{"compound": "coesite (SiO2)", "space_group": "C2/c", "method": "r2SCAN", "Si–neighbour distance averaged over the 4 closest atoms [Å]": 1.615}